Computed values

Sc3BiO4S2 (space group Amm2) by MACE-MPA-0 (machine-learned potential) => unit cell volume (Z = 2) 301.6 Å³
SrB<sub>2</sub>PtO<sub>6</sub> (space group R-3) by DFT-PBEsol => unit cell volume (hexagonal axes, 30 atoms) 342.6 Å³, volume per atom 11.42 Å³
Au<sub>3</sub>AgCu<sub>2</sub> (space group P4/mmm) by DFT-r2SCAN => unit cell volume (6 atoms) 92.79 Å³
Tc<sub>2</sub>As<sub>3</sub>P<sub>5</sub> (space group P1) by PET-OMat-S (machine-learned potential) => unit cell volume 174.0 Å³, number of formula units Z 1
LiGa2AsTe2 (space group Cmc21) by r2SCAN+rVV10 => unit cell volume 642.2 Å³, number of formula units Z 4
BaSrHfZrO<sub>6</sub> (space group Pmmm) by DFT-PBEsol => unit cell volume (10 atoms) 142.6 Å³
EuScGe<sub>2</sub>O<sub>7</sub> (space group C2) by DFT-r2SCAN => unit cell volume 293.7 Å³, number of atoms in the cell 22, volume per atom 13.35 Å³
InGa3O6 (space group Cm) by PET-MAD-S 1.6 (machine-learned potential) => unit cell volume (20 atoms) 227.6 Å³
vysotskite (palladium sulfide) (space group P4<sub>2</sub>/m) by PET-MAD (a learned potential that was trained on r2SCAN), at its own relaxed structure and not DFT's => unit cell volume (Z = 8) 277.6 Å³, volume per atom 17.35 Å³
Ta (space group Im-3m) by DFT-r2SCAN => unit cell volume 36.08 Å³, number of atoms in the cell 2
CsDySb<sub>2</sub>Te<sub>5</sub> (space group Pnma) by r2SCAN+rVV10 => unit cell volume (36 atoms) 1342 Å³, volume per atom 37.27 Å³
Ag<sub>2</sub>HgSiS<sub>2</sub>Se<sub>2</sub> (space group Fmm2) by WC => unit cell volume (Z = 4) 760.6 Å³
Sn<sub>5</sub>MgO<sub>6</sub> (space group P4mm) by DFT (LDA) => unit cell volume 201.7 Å³, number of atoms in the cell 12
Ta<sub>14</sub>Te<sub>7</sub>Se<sub>19</sub> (space group P1) by DFT-r2SCAN => unit cell volume 926.8 Å³, number of formula units Z 1
Zr<sub>2</sub>Sn (space group I4/mmm) by DFT (LDA) => unit cell volume (6 atoms) 127.1 Å³
SmPtSb (space group P6<sub>3</sub>mc) by DFT-r2SCAN => unit cell volume 141.4 Å³, number of formula units Z 2
NbPdSi (space group Pnma) by DFT-r2SCAN => unit cell volume 180.7 Å³, number of formula units Z 4, volume per atom 15.06 Å³
Ti<sub>5</sub>Mo<sub>2</sub>Zn<sub>2</sub>C<sub>6</sub> (space group P-3m1) by DFT-r2SCAN => unit cell volume 170.1 Å³, number of atoms in the cell 15
La<sub>3</sub>Pd<sub>2</sub>O<sub>6</sub> (space group I4/mmm) by DFT-r2SCAN => unit cell volume (22 atoms) 324.1 Å³
β-MoNi<sub>4</sub> by SevenNet-l3i5 (machine-learned potential) => unit cell volume (10 atoms) 116.8 Å³
MnCo<sub>4</sub>Pt (space group P2/m) by DFT-r2SCAN => unit cell volume 73.77 Å³, number of atoms in the cell 6
SO<sub>2</sub> (sulfur dioxide) (space group Pmc2<sub>1</sub>) by r2SCAN+D3(BJ) => unit cell volume (Z = 4) 162.8 Å³
Mg<sub>2</sub>Si<sub>2</sub>PSbAs<sub>2</sub> (space group C2) by DFT-PBEsol => unit cell volume 384.7 Å³, number of formula units Z 2
Mg<sub>4</sub>Zn<sub>3</sub>O<sub>7</sub> (space group R3m) by DFT-PBEsol => unit cell volume (hexagonal axes) 399.6 Å³, number of atoms in the cell 42, volume per atom 9.515 Å³
Ge<sub>3</sub>Sb<sub>2</sub>S<sub>6</sub> (space group R3m) by DFT (LDA) => unit cell volume (hexagonal axes, 33 atoms) 670.7 Å³
Ag<sub>2</sub>S (silver sulfide) (space group Cmcm) by r2SCAN+rVV10 => unit cell volume (12 atoms) 232.8 Å³
KIrS<sub>2</sub> (space group P-3m1) by DFT-r2SCAN => unit cell volume (4 atoms) 81.34 Å³
CdZn<sub>3</sub>Te<sub>4</sub> (space group R3m) by DFT-r2SCAN => unit cell volume (hexagonal axes) 724.1 Å³, number of formula units Z 3
TiTaCo<sub>2</sub>Ni<sub>4</sub> (space group Pmm2) by EAM (force field) => unit cell volume (Z = 1) 97.20 Å³
YZrCo<sub>4</sub>Sn<sub>2</sub> (space group P4/mmm) by DFT-r2SCAN => unit cell volume (Z = 1) 129.4 Å³
NaMgAsO4 (space group I-4) by HSEsol => unit cell volume 210.4 Å³, number of atoms in the cell 14
Sr16AuHf7O32 (space group P2/m) by PBE0 => unit cell volume 848.4 Å³, number of atoms in the cell 56